## Sc4Cu3Au (#229)
r2SCAN results
crystal density: 6.646 g cm⁻³
avg. NN distance rNN: 2.845 Å
a: 6.570 Å
average nearest-neighbor distance around Au (CN = 8): 2.845 Å
average nearest-neighbor distance around Cu (CN = 8): 2.845 Å

## KSrNiSb (#62)
r2SCAN results
crystal density: 4.37 g cm⁻³
atomization energy per atom: 2.91 eV per atom

## YCo6 (#139)
r2SCAN results
crystal density: 8.14 g cm⁻³
E_compound − E_competing phases: 100 meV per atom
atomization energy per atom: 4.63 eV per atom
Fermi-level density of states: 0.71 per eV per atom

## Mn2TaVO6 (#146)
r2SCAN results
crystal density: 6.60 g cm⁻³
atomization energy per atom: 6.14 eV per atom